formula; symmetry; theory; remark; result
cubic CdS4Tm2; Fd-3m, no. 227; r2SCAN meta-GGA; -; "conventional cell volume (56 atoms) 1371 Å³; volume per atom 24.49 Å³"
monoclinic AlB2Ga2N5; Cm, no. 8; MS-PBEl; -; conventional cell volume (20 atoms) 177.8 Å³
IrCu2Al4; Cmmm; PET-OMAD-S (machine-learned potential); -; "conventional cell volume (Z = 2) 199.7 Å³; volume per atom 14.27 Å³"
orthorhombic AlInN5Sc3; Cmcm, no. 63; r2SCAN meta-GGA; -; conventional cell volume (40 atoms) 446.3 Å³
Mg2SnS4; Cmc21; GGA-PBEsol; -; "conventional cell volume 557.0 Å³; number of atoms in the cell 28"
monoclinic Ge3Pb2Si; Cm, no. 8; PET-OMat-S (machine-learned potential); -; "conventional cell volume 346.8 Å³; number of formula units Z 2"
tetragonal Al2Ni; I4/mcm, no. 140; WC; -; "conventional cell volume 164.4 Å³; number of atoms in the cell 12"
rhombohedral O2SeY4; R-3m, no. 166; GGA-PBEsol; -; "conventional cell volume (hexagonal axes) 397.1 Å³; number of formula units Z 3"
monoclinic Al2B3P5; Cm, no. 8; GGA-PBEsol; -; "conventional cell volume 295.0 Å³; number of atoms in the cell 20"
orthorhombic As2Ge2O; Cmc21, no. 36; SevenNet-l3i5 (machine-learned potential); -; "conventional cell volume 470.1 Å³; number of atoms in the cell 20; volume per atom 23.51 Å³"
orthorhombic N4Nb2Sm; Cmcm, no. 63; r2SCAN meta-GGA; -; "conventional cell volume (Z = 4) 336.8 Å³; volume per atom 12.03 Å³"
Sc5CO5; C2/m; r2SCAN meta-GGA; -; "conventional cell volume 262.4 Å³; number of formula units Z 2"
CdSnSb2; I-42d; HSE06 hybrid DFT; -; conventional cell volume (16 atoms) 556.0 Å³
Ga2SbAs; I-42d; SevenNet-l3i5 (machine-learned potential); -; conventional cell volume (16 atoms) 425.2 Å³
hexagonal CuSbTi; P63/mmc, no. 194; GGA-PBE; -; conventional cell volume (6 atoms) 102.5 Å³
tetragonal InLiO2; I41/amd, no. 141; DFT-LDA; -; "conventional cell volume 168.3 Å³; number of formula units Z 4; volume per atom 10.52 Å³"
tetragonal CuHfTi; P4/nmm, no. 129; r2SCAN meta-GGA; -; "conventional cell volume 101.0 Å³; number of atoms in the cell 6"
cubic Li; Im-3m, no. 229; r2SCAN meta-GGA; -; "conventional cell volume 42.03 Å³; number of atoms in the cell 2"
Pd3In; R-3m; PET-MAD-S 1.6 (machine-learned potential); -; conventional cell volume (hexagonal axes, 12 atoms) 191.9 Å³
rhombohedral GeRu4Si3; R3, no. 146; PET-MAD-S 1.6 (machine-learned potential); -; "conventional cell volume (hexagonal axes) 322.0 Å³; number of formula units Z 3"
Ag6Cu3AlIn2; C2/m; GGA-PBEsol; -; "conventional cell volume 382.2 Å³; number of formula units Z 2"
Cs6Fe4O9; C2; r²SCAN+rVV10; -; conventional cell volume (Z = 2) 773.3 Å³
hexagonal Au2Mg3Y3; P-62m, no. 189; r2SCAN meta-GGA; -; "conventional cell volume 198.9 Å³; number of formula units Z 1; volume per atom 24.86 Å³"
tetragonal AgLaO8W2; I-4, no. 82; r2SCAN meta-GGA; -; "conventional cell volume 336.8 Å³; number of atoms in the cell 24; volume per atom 14.03 Å³"
WIn2SbO8; Cmmm; MS1; -; conventional cell volume (24 atoms) 302.1 Å³
tetragonal AgGdTe2; P-421m, no. 113; r²SCANh; -; "conventional cell volume (8 atoms) 244.5 Å³; volume per atom 30.57 Å³"
orthorhombic Cd2S2SeZn; Imm2, no. 44; GGA-PBE; -; "conventional cell volume 302.2 Å³; number of formula units Z 2"
MnP-type NiSi; Pnma; GFN1-xTB (tight binding); doubtful: it relaxed to a cell whose proportions differ from the given one's by over 8%; conventional cell volume (Z = 4) 111.4 Å³
Na3SbO3; I-43m; GGA-PBE; -; "conventional cell volume 891.8 Å³; number of atoms in the cell 56"
hexagonal BGaN2; P-6m2, no. 187; HSE06+D3; -; conventional cell volume (Z = 1) 53.40 Å³
Ba2Au2HfS5; C2/m; PET-MAD-S 1.6 (machine-learned potential); -; "conventional cell volume 486.3 Å³; number of atoms in the cell 20"
orthorhombic AgBa2CuMg2; Imma, no. 74; HSE12s; -; "conventional cell volume 777.9 Å³; number of formula units Z 4"